Simulation summary

crystal, theory, remark, vibrational entropy S_vib at 300 K [k_B per atom], phonon zero-point energy [meV atom⁻¹]
amorphous As23S77, r²SCAN+rVV10, a learned potential made the glass, 4.03, 40.0
amorphous Co72P17Nb6C5, DFT (r2SCAN), a learned potential made the glass, 3.27, 43.3
amorphous Si27Sb8As7Se58, r²SCAN+rVV10, a learned potential made the glass, 4.34, 36.5
amorphous 91.3SiO₂–8.7Na₂O (mol%), r²SCAN+rVV10, a learned potential made the glass, 1.85, 99.4
amorphous Ge38Ga30Te32, r²SCAN+rVV10, a learned potential made the glass, 4.81, 26.1
amorphous Ta₃₉Ti₂₉B₂₄Nb₈, DFT (r2SCAN), a learned potential made the glass, 3.43, 46.1
amorphous Hf₀.₈Zr₀.₁₁Mg₀.₀₉O₁.₀₅₇N₀.₅₆₉, r²SCAN+rVV10, a learned potential made the glass, 2.45, 67.6
amorphous Sb₁₅Se₅₁S₃₄, r²SCAN+rVV10, a learned potential made the glass, 4.91, 29.1
amorphous Si89Zr11 oxynitride with 20% N, r²SCAN+rVV10, a learned potential made the glass, 1.64, 102
amorphous 20.5Al₂O₃–37.3GeO₂–36.1SiO₂–6SrO (mol%), r²SCAN+rVV10, a learned potential made the glass, 1.94, 89.8
amorphous 77.6SiO₂–22.4Na₂O (mol%), r²SCAN+rVV10, a learned potential made the glass, 2.09, 90.8
amorphous 58.7Al₂O₃–41.3SiO₂ (mol%), r²SCAN+rVV10, a learned potential made the glass, 1.60, 95.1
amorphous 57.1TiO₂–28.6HfO₂–14.3La₂O₃ (mol%), r²SCAN+rVV10, a learned potential made the glass, 2.41, 67.9
amorphous 65.4ZnO–15.1Ga₂O₃–10.7Al₂O₃–8.8ZrO₂ (mol%), r²SCAN+rVV10, a learned potential made the glass, 2.47, 68.0
amorphous In66Al34 oxide, r²SCAN+rVV10, a learned potential made the glass, 2.35, 70.4
amorphous 35.1In₂O₃–64.9SnO₂ (mol%), r²SCAN+rVV10, a learned potential made the glass, 2.54, 64.6
amorphous Ge20Sb14Se66, r²SCAN+rVV10, a learned potential made the glass, 5.03, 26.5
amorphous 71.8SiO₂–18.6Li₂O–9.6Y₂O₃ (mol%), r²SCAN+rVV10, a learned potential made the glass, 1.88, 91.5
amorphous 29In₂O₃–41.3ZnO–29.7GeO₂ (mol%), r²SCAN+rVV10, a learned potential made the glass, 2.63, 64.4
amorphous Ge₄₄Sb₁₇Se₃₉, r²SCAN+rVV10, a learned potential made the glass, 4.83, 26.2
amorphous 71SiO₂–29B₂O₃ (mol%), r²SCAN+rVV10, a learned potential made the glass, 1.67, 115
amorphous Sn76Zn14In10 oxide, r²SCAN+rVV10, a learned potential made the glass, 2.42, 67.0
amorphous Co65Cr23Hf12, DFT (r2SCAN), a learned potential made the glass, 3.81, 34.0
amorphous 76Al₂O₃–24Ta₂O₅ (mol%), r²SCAN+rVV10, a learned potential made the glass, 1.82, 85.6